First-principles data

formula	symmetry	theory	remark	magnetic moment [μB per formula unit]
orthorhombic TlLu2S2I3	No. 44	DFT-PBE	-	0.00
double perovskite Cs2InSbCl6	-	HSEsol	-	0.00
rhombohedral NaLa2USe6	No. 146	r2SCAN+rVV10	-	0.00
tetragonal CrPd5Se	No. 123	DFT (r2SCAN)	-	0.00
trigonal Cs2NaVI6	No. 164	r2SCAN+SOC	another spin order may be lower	2.02
tetragonal DyCo2B2	No. 139	DFT (r2SCAN)	4f moments left out	0.00
tetragonal Os2Al2Si	No. 139	DFT (r2SCAN)	-	0.00
triclinic NiPtO3	No. 2	r2SCAN+U	the magnetic order is undecided	2.0
rhombohedral KSr3(CO3)4	No. 155	DFT (r2SCAN)	-	1.0
tetragonal La2NiRh4As3	No. 115	DFT (r2SCAN)	-	0.77
cubic Cs2ReBr6	No. 225	DFT-PBE	-	0.00
tetragonal Ti2OTe2	No. 139	DFT (r2SCAN)	-	0.00